| crystal | symmetry | case | theory | remark | result |
|---|---|---|---|---|---|
| Sr4SbTe2Cl | I4/mmm | (100) surface, 16.3 Å film | HSE06 | - | E_vac − E_CBM 2.24 eV |
| amorphous Ge22In13Se65 | - | - | r2SCAN+rVV10 | a learned potential made the glass | material density 4.651 g/cm³; Young's modulus 20.995 GPa; mean coordination number 2.919; average bond length 2.494 angstrom; ΔEf -0.308 eV/atom |